Calculated properties

[DFT (r2SCAN)] Au2Ba8Mg [C2/m]: nearest neighbours (Ba–Au) = 3.37 Å, nearest neighbours (Ba–Mg) = 3.84 Å